First-principles data

* wurtzite BAs (space group No. 186): r2SCAN+SOC intrinsic conductivity normalised by the relaxation time τ at 900 K 0.0041 ×10¹⁸ per Ω m s
* monoclinic LiSbS2 (space group No. 15): r2SCAN+SOC (remark: The undoped crystal's own electrons and holes change the coefficient by 10 μV/K or more up to 10¹⁸ per cm³ at 600 K and up to 10¹⁹ at 900 K, and the second set's often at heavier doping and lower temperature too. Those values hang on the gap, and on giving electrons and holes the same relaxation time. r2SCAN usually makes a gap too narrow. HSE06 gives these bands a gap of 0.92 eV) intrinsic conductivity normalised by the relaxation time τ at room temperature 2.9e-05 ×10¹⁸ per Ω m s, intrinsic conductivity normalised by the relaxation time τ at 600 K 0.024 ×10¹⁸ per Ω m s, intrinsic conductivity normalised by the relaxation time τ at 900 K 0.28 ×10¹⁸ per Ω m s
* orthorhombic InCuS2 (space group No. 33): HSE06+SOC intrinsic σ/τ along the a axis at 900 K 0.0032 ×10¹⁸ per Ω m s, intrinsic b-axis conductivity per unit relaxation time (σb/τ) at T = 900 K 0.0035 ×10¹⁸ per Ω m s, σcc/τ at zero doping and T = 900 K 0.0040 ×10¹⁸ per Ω m s
* orthorhombic AuCa2N (space group No. 63): HSE06+SOC σcc/τ at zero doping and T = 300 K 40 ×10¹⁸ per Ω m s, σcc/τ at zero doping and T = 600 K 50 ×10¹⁸ per Ω m s, σcc/τ at zero doping and T = 900 K 58 ×10¹⁸ per Ω m s
* monoclinic Sn2TeSe6 (space group No. 12): r2SCAN+SOC (remark: The undoped crystal's own electrons and holes change the coefficient by 10 μV/K or more up to 10¹⁹ per cm³ at 600 K and up to 10²⁰ at 900 K, and the second set's often at heavier doping and lower temperature too. Those values, of which some even have their sign reversed, hang on the gap, and on giving electrons and holes the same relaxation time. r2SCAN usually makes a gap too narrow. HSE06 gives these bands a gap of 0.58 eV) intrinsic σ/τ along the most conductive axis at room temperature 0.0079 ×10¹⁸ per Ω m s, intrinsic σ/τ along the most conductive axis at 600 K 0.47 ×10¹⁸ per Ω m s, intrinsic σ/τ along the most conductive axis at 900 K 2.3 ×10¹⁸ per Ω m s, intrinsic conductivity per relaxation time σ/τ at room temperature along the second most conductive axis 0.0050 ×10¹⁸ per Ω m s, intrinsic conductivity per relaxation time σ/τ at 600 K along the second most conductive axis 0.38 ×10¹⁸ per Ω m s, intrinsic conductivity per relaxation time σ/τ at 900 K along the second most conductive axis 2.1 ×10¹⁸ per Ω m s
* Ba3(BO3)P (space group P63/mmc): r2SCAN+SOC intrinsic conductivity normalised by the relaxation time τ at 900 K 0.00032 ×10¹⁸ per Ω m s
* tetragonal CdCuAgSiSe4 (space group No. 82): HSE06+SOC intrinsic conductivity normalised by the relaxation time τ at 900 K 0.0016 ×10¹⁸ per Ω m s
* tetragonal ZnCaSrN2 (space group No. 107): HSE06+SOC intrinsic σ/τ along the a axis at 900 K 0.00034 ×10¹⁸ per Ω m s, σcc/τ at zero doping and T = 900 K 0.00017 ×10¹⁸ per Ω m s
* tetragonal In2AsP (space group No. 115): HSE06+SOC intrinsic σ/τ along the a axis at 600 K 0.0012 ×10¹⁸ per Ω m s, intrinsic σ/τ along the a axis at 900 K 0.031 ×10¹⁸ per Ω m s, σcc/τ at zero doping and T = 600 K 0.0012 ×10¹⁸ per Ω m s, σcc/τ at zero doping and T = 900 K 0.031 ×10¹⁸ per Ω m s
* tetragonal TaAs (space group No. 109): r2SCAN+SOC (remark: The undoped crystal's own electrons and holes change the coefficient by 10 μV/K or more up to 10²⁰ per cm³ at 300 K, up to 10²⁰ at 600 K and up to 10²¹ at 900 K, and the second set's often at heavier doping and lower temperature too. Those values, of which some even have their sign reversed, hang on the overlap, and on giving electrons and holes the same relaxation time. r2SCAN can close a real gap. HSE06 gives these bands no gap) intrinsic σ/τ along the a axis at room temperature 16 ×10¹⁸ per Ω m s, intrinsic σ/τ along the a axis at 600 K 32 ×10¹⁸ per Ω m s, intrinsic σ/τ along the a axis at 900 K 48 ×10¹⁸ per Ω m s, σcc/τ at zero doping and T = 300 K 5.7 ×10¹⁸ per Ω m s, σcc/τ at zero doping and T = 600 K 12 ×10¹⁸ per Ω m s, σcc/τ at zero doping and T = 900 K 19 ×10¹⁸ per Ω m s
* hexagonal BaLiP (space group No. 194): HSE06+SOC intrinsic σ/τ along the a axis at 900 K 0.00039 ×10¹⁸ per Ω m s, σcc/τ at zero doping and T = 900 K 0.00033 ×10¹⁸ per Ω m s
* rock salt SnTe (space group No. 225): HSE06+SOC intrinsic conductivity normalised by the relaxation time τ at room temperature 0.42 ×10¹⁸ per Ω m s, intrinsic conductivity normalised by the relaxation time τ at 600 K 2.3 ×10¹⁸ per Ω m s, intrinsic conductivity normalised by the relaxation time τ at 900 K 6.2 ×10¹⁸ per Ω m s
* AsTeS2 (space group P1): r2SCAN+SOC (remark: The undoped crystal's own electrons and holes change the coefficient by 10 μV/K or more up to 10¹⁸ per cm³ at 900 K, and the second set's often at heavier doping and lower temperature too. Those values hang on the gap, and on giving electrons and holes the same relaxation time. r2SCAN usually makes a gap too narrow. HSE06 gives these bands a gap of 1.45 eV) intrinsic conductivity normalised by the relaxation time τ at 600 K 0.00044 ×10¹⁸ per Ω m s, intrinsic conductivity normalised by the relaxation time τ at 900 K 0.022 ×10¹⁸ per Ω m s
* hexagonal SnCuDy (space group No. 194): r2SCAN+SOC (remark: The undoped crystal's own electrons and holes change the coefficient by 10 μV/K or more up to 10²¹ per cm³ at 300 K, up to 10²¹ at 600 K and up to 10²¹ at 900 K, and the second set's often at heavier doping and lower temperature too. Those values, of which some even have their sign reversed, hang on the overlap, and on giving electrons and holes the same relaxation time. r2SCAN can close a real gap. In the DFT code and without spin-orbit coupling, HSE06 gives these bands no gap) intrinsic σ/τ along the a axis at room temperature 250 ×10¹⁸ per Ω m s, intrinsic σ/τ along the a axis at 600 K 250 ×10¹⁸ per Ω m s, intrinsic σ/τ along the a axis at 900 K 250 ×10¹⁸ per Ω m s, σcc/τ at zero doping and T = 300 K 98 ×10¹⁸ per Ω m s, σcc/τ at zero doping and T = 600 K 100 ×10¹⁸ per Ω m s, σcc/τ at zero doping and T = 900 K 110 ×10¹⁸ per Ω m s
* 6R-CaGe2: HSE06+SOC intrinsic conductivity normalised by the relaxation time τ at room temperature 49 ×10¹⁸ per Ω m s, intrinsic conductivity normalised by the relaxation time τ at 600 K 51 ×10¹⁸ per Ω m s, intrinsic conductivity normalised by the relaxation time τ at 900 K 54 ×10¹⁸ per Ω m s
* tetragonal HfAg4Te4 (space group No. 121): r2SCAN+SOC intrinsic σ/τ along the a axis at 900 K 0.00018 ×10¹⁸ per Ω m s, σcc/τ at zero doping and T = 900 K 0.00014 ×10¹⁸ per Ω m s